DFT results

[DFT (r2SCAN)] Cs₂PbS₃ (space group P1̄, #2): volume of the unit cell = 457.9 Å³, number of formula units Z = 2, volume per atom = 38.16 Å³